DFT results

Sr2CuO2Se (space group P4/mmm, #123) by r2SCAN meta-GGA => volume of the unit cell 106.4 Å³, number of formula units Z 1, volume per atom 17.73 Å³
YTi2Co2 (space group I4/mmm, #139) by r2SCAN+rVV10 => volume of the unit cell (10 atoms) 165.8 Å³
K2MnCrS4 (space group I-4, #82) by DFT (PBE) => volume of the unit cell (16 atoms) 419.2 Å³
Sn5O2(PO4)2 (space group P-1, #2) by r2SCAN meta-GGA => volume of the unit cell (34 atoms) 595.7 Å³, volume per atom 17.52 Å³
Pd3Pt5 (space group I4/mmm, #139) by EAM (force field) => volume of the unit cell (Z = 2) 237.1 Å³
CaScAl3O7 (space group P21/c, #14) by HSE06 hybrid DFT => volume of the unit cell (48 atoms) 598.6 Å³, volume per atom 12.47 Å³
CaMgInZn2 (space group F222) by PET-OMAD-S (machine-learned potential) => volume of the unit cell 429.7 Å³, number of atoms in the cell 20
Ba2ScSbO6 (space group Fm-3m, #225) by DFT (PBE) => volume of the unit cell 569.7 Å³, number of formula units Z 4